Calculated properties

orthorhombic Ba-Pt compound Ba5Pt (space group Pmma) was studied in r2SCAN, where its energy above the convex hull equals 75 meV/atom, its cohesive energy equals 2.96 eV/atom, its D(EF) equals 0.91 per eV per atom, its unrenormalised electronic heat capacity coefficient equals 12.84 mJ/(mol K²), its theoretical density equals 4.72 g/cc and its E_form (SOC) equals -0.292 eV/atom.
Within PBEsol+DMFT, tetragonal Lu-Nb-Al compound LuNb2Al4 (space group I4/mmm) is found to have a γ of 7.595 mJ/(mol K²).
trigonal Co-Pd compound Co2Pd (space group P-3m1) was studied in r2SCAN, where its energy above the convex hull equals 107 meV/atom, its cohesive energy equals 4.42 eV/atom, its D(EF) equals 0.79 per eV per atom, its unrenormalised electronic heat capacity coefficient equals 5.61 mJ/(mol K²) and its theoretical density equals 10.08 g/cc.
amorphous In0.91W0.09O1.64 was studied in r2SCAN+rVV10 (remark: a learned potential made the glass), where its S_vib(300 K) equals 2.71 k_B per atom and its zero-point energy equals 61.7 meV/atom.
WC-type NbN (+3.6% shear strain between [11-20] and [0001]) was studied in PBEsol+DMFT, where its γ equals 0.268 mJ/(mol K²). Measurements on unstrained NbN (phase not stated) find a Sommerfeld coefficient of 2.6 mJ/(mol K²) (low-temperature specific heat).
orthorhombic Sr-La-Ga compound Sr2LaGa4 (space group Immm) was studied in r2SCAN, where its energy above the convex hull equals 15 meV/atom, its cohesive energy equals 3.32 eV/atom, its D(EF) equals 0.55 per eV per atom, its unrenormalised electronic heat capacity coefficient equals 9.03 mJ/(mol K²) and its theoretical density equals 5.04 g/cc.
Within r2SCAN, hexagonal V2Au3Sb4 (vanadium gold antimonide) (space group P63/mmc) is found to have an energy above the convex hull of 62 meV/atom, a cohesive energy of 3.39 eV/atom, a D(EF) of 0.38 per eV per atom, an unrenormalised electronic heat capacity coefficient of 8.01 mJ/(mol K²), a theoretical density of 10.27 g/cc and an E_form (SOC) of -0.084 eV/atom.
monoclinic K2CaZrSe4 (potassium calcium zirconium selenide) (space group P2/m) was studied in r2SCAN+rVV10, where its vibrational entropy at 50 K equals 33.6 J/(mol K), its vibrational entropy at 100 K equals 108.8 J/(mol K), its vibrational entropy at 200 K equals 224.0 J/(mol K), its vibrational entropy at 298 K equals 299.2 J/(mol K), its vibrational entropy at 600 K equals 435.2 J/(mol K) and its vibrational entropy at 1000 K equals 536.8 J/(mol K).
Within r2SCAN, hexagonal Na-Sn compound Na9Sn4 (space group P63/mmc) is found to have an energy above the convex hull of 0.0 meV/atom, a cohesive energy of 1.99 eV/atom, a D(EF) of 0.30 per eV per atom, an unrenormalised electronic heat capacity coefficient of 9.1 mJ/(mol K²), a theoretical density of 3.12 g/cc and an E_form (SOC) of -0.248 eV/atom.
cubic Fe-Zn compound FeZn6 (space group Fm-3m) (+1% biaxial strain in the (111) plane) was studied in PBEsol+DMFT, where its γ equals 14.154 mJ/(mol K²).
BaCaRh2Ge2 (space group P4mm) was studied in PBEsol+DMFT, where its γ equals 8.070 mJ/(mol K²).
Within r2SCAN+rVV10, monoclinic Na3Ce2PaSe6 (sodium cerium protactinium selenide) (space group C2/m) is found to have an energy above the convex hull of 24 meV/atom, a cohesive energy of 4.71 eV/atom, a D(EF) of 0.52 per eV per atom, an unrenormalised electronic heat capacity coefficient of 14.8 mJ/(mol K²), a theoretical density of 5.41 g/cc and an E_form (SOC) of -1.782 eV/atom.
Within PBEsol+DMFT, Ru2B3 (space group P63/mmc) is found to have a γ of 2.465 mJ/(mol K²).
Sr2Pt4In3Bi (space group P-4m2) was studied in r2SCAN, where its energy above the convex hull equals 60 meV/atom, its cohesive energy equals 4.32 eV/atom, its D(EF) equals 0.38 per eV per atom, its unrenormalised electronic heat capacity coefficient equals 9.0 mJ/(mol K²), its theoretical density equals 10.44 g/cc and its E_form (SOC) equals -0.698 eV/atom.
Within r2SCAN, orthorhombic La-In compound LaIn2 (space group Imma) is found to have a vibrational entropy at 50 K of 25.2 J/(mol K), a vibrational entropy at 100 K of 62.7 J/(mol K), a vibrational entropy at 200 K of 110.1 J/(mol K), a vibrational entropy at 298 K of 139.2 J/(mol K), a vibrational entropy at 600 K of 190.8 J/(mol K) and a vibrational entropy at 1000 K of 228.9 J/(mol K).
Within r2SCAN+U, harmonic, monoclinic VBO4 (space group P2/c) is found to have a r2SCAN+U vibrational entropy S_vib at 298 K of 86.4 J/(mol K), a wavenumber of the softest cell-doubling mode from r²SCAN+U (negative when imaginary) of 53 cm⁻¹, an upper limit over lower limit of the lowest-frequency gap in the r2SCAN+U phonon spectrum (set to 1 without a gap) of 1.33, a max. phonon frequency at q = 0 (r2SCAN+U, without NAC) of 1121 cm⁻¹, an imaginary soft-mode frequency from r2SCAN with a Hubbard U correction (most negative value, 0 if none) of 0 cm⁻¹ and a lowest q = 0 optical phonon wavenumber at the r2SCAN+U level (negative for an unstable mode) of 56 cm⁻¹.
Within r2SCAN, MnPd14Te (space group Amm2) is found to have an energy above the convex hull of 55 meV/atom, a cohesive energy of 4.05 eV/atom, a D(EF) of 1.13 per eV per atom, an unrenormalised electronic heat capacity coefficient of 42.7 mJ/(mol K²), a theoretical density of 11.31 g/cc and an E_form (SOC) of -0.120 eV/atom.
FeCo (space group Amm2) was studied in PBEsol+DMFT, where its γ equals 14.102 mJ/(mol K²).
orthorhombic Sr2CoInO5 (strontium cobalt indium oxide) (space group Cmc21) was studied in r2SCAN+U, where its vibrational entropy at 50 K equals 16.2 J/(mol K), its vibrational entropy at 100 K equals 56.7 J/(mol K), its vibrational entropy at 200 K equals 142.2 J/(mol K), its vibrational entropy at 298 K equals 211.5 J/(mol K), its vibrational entropy at 600 K equals 353.7 J/(mol K) and its vibrational entropy at 1000 K equals 464.4 J/(mol K).
TaMo5 (space group Cmmm) was studied in r2SCAN, where its energy above the convex hull equals 7 meV/atom, its cohesive energy equals 6.11 eV/atom, its D(EF) equals 0.47 per eV per atom, its unrenormalised electronic heat capacity coefficient equals 6.60 mJ/(mol K²), its theoretical density equals 11.45 g/cc and its E_form (SOC) equals -0.091 eV/atom.
Within r2SCAN, monoclinic Li4AlRhO6 (lithium aluminum rhodium oxide) (space group C2) is found to have an energy above the convex hull of 11 meV/atom, a cohesive energy of 4.75 eV/atom, a D(EF) of 0.19 per eV per atom, an unrenormalised electronic heat capacity coefficient of 5.3 mJ/(mol K²) and a theoretical density of 4.14 g/cc.
Within PBEsol+DMFT, cubic Pd-Al compound Pd3Al (space group Pm-3m) is found to have a γ of 6.004 mJ/(mol K²).
Ag2BeSiS4 (space group I-4) was studied in r2SCAN, harmonic, where its first phonon band gap edge ratio from r2SCAN (upper/lower, 1 when there is no gap) equals 1.08, its DFT-r2SCAN zero point energy equals 48.0 meV/atom and its vibrational entropy S_vib at 298 K (r2SCAN) equals 232.0 J/(mol K).
Within PBEsol+DMFT, the cubic Ta-Fe-Rh-Zn compound TaFeRhZn(110) surface (space group F-43m) (8.5 Å film) is found to have a γ of 14.188 mJ/(mol K²).
Within PBEsol+DMFT, orthorhombic V3C (vanadium carbide) (space group Pnma) is found to have a γ of 10.216 mJ/(mol K²).
Within r2SCAN, tetragonal Sc-Zr-Co compound ScZrCo2 (space group P4/mmm) is found to have an energy above the convex hull of 5 meV/atom, a cohesive energy of 5.13 eV/atom, a D(EF) of 0.41 per eV per atom, an unrenormalised electronic heat capacity coefficient of 3.84 mJ/(mol K²) and a theoretical density of 6.59 g/cc.
monoclinic Cu-Zn-Ga compound Cu6Zn3Ga (space group P21/m) was studied in r2SCAN, where its energy above the convex hull equals 17 meV/atom, its cohesive energy equals 3.15 eV/atom, its D(EF) equals 0.26 per eV per atom, its unrenormalised electronic heat capacity coefficient equals 6.1 mJ/(mol K²) and its theoretical density equals 8.70 g/cc.
Within r2SCAN+rVV10, Ca7Bi3N2 (space group Cmmm) is found to have an energy above the convex hull of 65 meV/atom, a cohesive energy of 3.86 eV/atom, a D(EF) of 0.35 per eV per atom, an unrenormalised electronic heat capacity coefficient of 9.8 mJ/(mol K²), a theoretical density of 5.25 g/cc and an E_form (SOC) of -1.132 eV/atom.
monoclinic Ni3ZnB2 (nickel zinc boride) (space group C2/m) was studied in r2SCAN, where its energy above the convex hull equals 0.0 meV/atom, its cohesive energy equals 4.93 eV/atom, its D(EF) equals 0.31 per eV per atom, its unrenormalised electronic heat capacity coefficient equals 4.44 mJ/(mol K²) and its theoretical density equals 7.93 g/cc.
Within PBEsol+DMFT, tetragonal KCo2P2 (potassium cobalt phosphide) (space group I4/mmm) is found to have a γ of 5.845 mJ/(mol K²).
monoclinic Mo-Rh-Ir compound Mo4Rh2Ir3 (space group C2/m) was studied in r2SCAN, where its energy above the convex hull equals 85 meV/atom, its cohesive energy equals 6.31 eV/atom, its D(EF) equals 0.75 per eV per atom, its unrenormalised electronic heat capacity coefficient equals 15.84 mJ/(mol K²), its theoretical density equals 14.72 g/cc and its E_form (SOC) equals -0.230 eV/atom.
CrW3C2N2 (space group P3m1) was studied in PBEsol+DMFT, where its γ equals 7.192 mJ/(mol K²).